crystal	symmetry	system	method	vibrational free energy at 300 K by SCPH in a potential corrected to PBEsol [meV per atom]	vibrational entropy at 300 K by SCPH in a potential corrected to PBEsol [J/(mol K)]	temperature from which it is stable by SCPH in a potential corrected to PBEsol [K]
CdSnTe4Tl2	I-42m, tetragonal	temperature: 300	self-consistent phonons (a learned potential corrected by PBEsol, on DFT's structure as the potential relaxed it when warm)	-89.6	431.2	0.0
CaLaLiSe3	Imm2, orthorhombic	temperature: 300	self-consistent phonons (a learned potential corrected by PBEsol, on DFT's structure as the potential relaxed it when warm)	-38.3	226.8	0.0